Calculated properties

- amorphous La2O3–SiO2–Al2O3–ZrO2 (47.7 mol% La2O3, 34.4 mol% SiO2, 8.6 mol% Al2O3, 9.4 mol% ZrO2): r²SCAN with HSE06's shift (remark: a learned potential made the glass) computed Tauc gap 5.556 eV, refractive index at 633 nm 1.931
- hexagonal RbV3F9 (space group P6/mmm): r²SCAN+U volume 15 Å³/atom
- tetragonal Ba3TiS5 (space group I4/mcm), Nb_Ti, at the chemical potential limit most favorable to the defect: r²SCAN+rVV10 with HSE06 band edges (remark: further charges may be stable) formation energy with Fermi level in mid gap 0.28 eV
- orthorhombic Hf3Ni2Zn9 (space group Immm): DFT-r2SCAN mean Bader charge (Hf) 1.49 e, mean Bader charge (Ni) -0.62 e, mean Bader charge (Zn) -0.36 e
- hexagonal NbRu5 (space group P-62m): DFT-PBEsol phonon-limited resistivity at 300 K 26 μΩ cm
- amorphous Ge22Sb22Te22Se34 (at.%): r²SCAN+rVV10 (remark: a learned potential made the glass) harmonic heat capacity (100 K) 0.196 J/(g K), harmonic heat capacity (150 K) 0.224 J/(g K), harmonic heat capacity (200 K) 0.236 J/(g K), harmonic heat capacity (250 K) 0.243 J/(g K), harmonic heat capacity (300 K) 0.246 J/(g K), harmonic heat capacity (400 K) 0.250 J/(g K)
- tetragonal Y2TiZnAs2O2 (space group P-4m2): DFT-r2SCAN net magnetic moment 0.0 μB/atom
- rhombohedral Fe4Be23B4 (space group R-3m): DFT-r2SCAN (remark: the magnetic order is undecided) largest atomic moment 1.43 μB, magnetisation 0.11 T, size of the spin polarisation at Fermi level 2 %, lead of parallel spins over the best other order 0.2 meV per magnetic atom
- AsSeS (space group C2/m): r²SCAN + SOC (remark: The undoped crystal's own electrons and holes change the coefficient by 10 μV/K or more up to 10¹⁹ per cm³ at 600 K and up to 10²⁰ at 900 K, and the second set's often at heavier doping and lower temperature too. Those values, of which some even have their sign reversed, hang on the gap, and on giving electrons and holes the same relaxation time. r2SCAN usually makes a gap too narrow. HSE06 gives these bands a gap of 0.69 eV) undoped Seebeck coefficient with scattering by density of states (300 K) -527 μV/K, undoped Seebeck coefficient with scattering by density of states (600 K) -298 μV/K, undoped Seebeck coefficient with scattering by density of states (900 K) -218 μV/K
- tetragonal ScTi2Co3 (space group P4/mmm): SevenNet-0 (machine-learned potential) (remark: without LO-TO splitting) highest zone-center phonon frequency 219 cm-1
- MgZrN2 (space group R-3m), S on N's site: r²SCAN with HSE06 band edges (remark: further charges may be stable) transition level below conduction band (+1/0) 0.00 eV
- orthorhombic Fe5Hg (space group Cmmm): MACE-MPA-0 (machine-learned potential) volume 13 Å³/atom
- monoclinic K3TlPa2Se6 (space group C2/m): r²SCAN+rVV10 shifted to the HSE06 gap computed onset above band gap 0.34 eV, onset of direct absorption at 10 per μm 3.73 eV, direct absorption at 589 nm 0.00 per μm, efficiency of an ideal solar cell 0.5 μm thick by direct absorption 12.5 %
- Y6Bi2As3Te (space group C2/m): r²SCAN+rVV10 states at the Fermi level per eV per atom of its element (Y 4d) 0.31, states at the Fermi level per eV per atom of its element (Bi 6s) 0.001, states at the Fermi level per eV per atom of its element (Bi 6p) 0.092, states at the Fermi level per eV per atom of its element (As 4s) 0.002, states at the Fermi level per eV per atom of its element (As 4p) 0.048, states at the Fermi level per eV per atom of its element (Te 5s) 0.001
- rhombohedral CsHSe (space group R3m): DFT-PBEsol static dielectric constant 6
- tetragonal Sc8InS4 (space group I4/m): DFT-r2SCAN mean Bader basin volume (Sc) 15.5 Å³, mean Bader basin volume (In) 43.7 Å³, mean Bader basin volume (S) 25.2 Å³